Simulation summary

## Rb7H5S (Cmcm)
r²SCAN with spin–orbit coupling results
spin splitting of the valence band: 0.00 meV
coefficient α of the SOC-induced valence-band spin splitting: 0.00 eV Å
CB spin splitting: 0.00 meV
linear spin-splitting coefficient of the conduction band: 0.00 eV Å

## PtSi3P2 (P1)
r²SCAN with spin–orbit coupling results
spin splitting of the valence band: 39 meV
CB spin splitting: 2 meV
linear spin-splitting coefficient of the conduction band: 0.12 eV Å

## Ag3(PF6)Cl2 (C2/m)
r²SCAN with spin–orbit coupling results
spin splitting of the valence band: 0.00 meV
coefficient α of the SOC-induced valence-band spin splitting: 0.00 eV Å
CB spin splitting: 0.00 meV
linear spin-splitting coefficient of the conduction band: 0.00 eV Å

## langbeinite-type Be₃Ca₂Cs₂F₁₂
r²SCAN with spin–orbit coupling results
spin splitting of the valence band: 5 meV
CB spin splitting: 0.00 meV

## Cs2CdBrCl3 (Immm)
r²SCAN with spin–orbit coupling results
spin splitting of the valence band: 0.00 meV
coefficient α of the SOC-induced valence-band spin splitting: 0.00 eV Å
CB spin splitting: 0.00 meV
linear spin-splitting coefficient of the conduction band: 0.00 eV Å

## monoclinic CdCl₈La₂ (C2/m, #12)
r²SCAN with spin–orbit coupling results
spin splitting of the valence band: 0.00 meV
coefficient α of the SOC-induced valence-band spin splitting: 0.00 eV Å
CB spin splitting: 0.00 meV
linear spin-splitting coefficient of the conduction band: 0.00 eV Å

## triclinic C₁₈H₃₆I₂₀N₄ (P1̄, #2)
r²SCAN with spin–orbit coupling results
spin splitting of the valence band: 0.00 meV
coefficient α of the SOC-induced valence-band spin splitting: 0.00 eV Å
CB spin splitting: 0.00 meV
linear spin-splitting coefficient of the conduction band: 0.00 eV Å

## tetragonal Ba₃F₂In₂O₅ (I4/mmm, #139)
r²SCAN with spin–orbit coupling results
spin splitting of the valence band: 0.00 meV
coefficient α of the SOC-induced valence-band spin splitting: 0.00 eV Å
CB spin splitting: 0.00 meV
linear spin-splitting coefficient of the conduction band: 0.00 eV Å